Computed values

| Compound | Space group | Functional | Result |
|---|---|---|---|
| MgInGaSe₄ (magnesium indium gallium selenide) | No. 82 | r2SCAN+rVV10 and r2SCAN | elastic constant C16 2.6 GPa |
| MgV2Pd8 | C2/m | DFT-r2SCAN | V 3d orbital occupancy per atom 3.7; mean energy of the filled vanadium 3d states measured from the Fermi level -1.91 eV; Pd 4d orbital occupancy per atom 9.3; mean energy of the filled palladium 4d states measured from the Fermi level -3.02 eV |